DFT results

| compound | space group | case | functional | result |
|---|---|---|---|---|
| FeTiAs | Pnma | double counting: fixed, bands: pbesol, kelvin: 600 | PBEsol+DMFT at 600 K with a fixed double counting, paramagnetic | paramagnetic DMFT band gap 0.0 eV; effective mass enhancement from dynamical mean-field theory 2.60; Sommerfeld constant per formula unit calculated within DMFT 34.6 mJ/(mol K²); max. long-lived local moment mz (DMFT, PM phase) 1.20 μB; maximum DMFT instantaneous local moment √⟨m_z²⟩ 2.05 μB |
| Sn2Au2Mg5 | Cmce | - | r²SCAN | interband ε2 at 0.5 eV 134; interband ε2 at 0.75 eV 78; interband ε2 at 1 eV 61; interband ε2 at 1.25 eV 54; interband ε2 at 1.5 eV 39; interband ε2 at 2 eV 24 |
| K4AuOCl | Cmcm | - | r²SCAN+rVV10 | E_f -1.2 eV per atom |
| CuAl (11-2)/NdSe (100) | - | - | r²SCAN+rVV10 | ideal work of separation (W_sep) 1.55 J/m²; minimum atom–atom distance between film and substrate 2.49 Å; contact potential 1.79 eV |
| SrBiNO5 | P1 | neutral O vacancy (site 5 of 6), 32-atom cell, from the pure elements | SevenNet-l3i5 (machine-learned potential) | formation energy 3.2 eV |
| Ti2La2SiO9 | C2/m | - | r²SCAN | highest polar longitudinal optical phonon frequency 1090 cm-1 |
| Ag2CsI3 | Pnma | - | r²SCAN+rVV10 | electric field gradient Vzz at Cs 3.92 ×10²¹ V/m²; Cs quadrupolar asymmetry parameter ηQ 0.16; modulus of the cesium nuclear quadrupole coupling e²Qq/h 0.325 MHz; highest nuclear quadrupole resonance frequency of cesium 0.070 MHz; electric field gradient Vzz at Ag 4.12 ×10²¹ V/m²; Ag quadrupolar asymmetry parameter ηQ 0.73 |
| NiPt2W | Pmmm | - | HSE | compression modulus 296 GPa |
| VSnNaCl6 | P-31c | - | r²SCAN+U+rVV10 | energy above the hull (EAH) 55 meV/atom; density ρ 3.00 g/cm³; formation energy with SOC -1.467 eV per atom |
| Au2PdMg4 | R-3m | - | r²SCAN | shear modulus G 35.4 GPa; elastic modulus (E) 92.4 GPa; ν 0.30; density ρ 7.63 g/cm³; bulk modulus −V(∂P/∂V) 78.6 GPa; Ranganathan–Ostoja-Starzewski anisotropy index 0.04 |
| Cs3TaO8 | I-42m | - | r²SCAN shifted to the HSE06 gap | direct optical absorption onset E_onset at 1 μm⁻¹ 5.63 eV; calculated energy difference ΔE (absorption onset minus band gap) 0.22 eV; direct optical absorption onset E_onset at 10 μm⁻¹ 6.09 eV; α_dir(589 nm) 0.00 per μm; ideal solar cell efficiency for a 0.5 μm thick absorber with direct absorption only 0.0 % |
| VNbMnO6 | Cm | - | r²SCAN+U | B/G 2.14; longitudinal sound velocity 6.21 km/s; sound velocity vT (shear mode) 3.33 km/s; average elastic wave velocity vm 3.72 km/s; Debye temperature 484 K; minimum lattice thermal conductivity 1.4 W/(m·K) |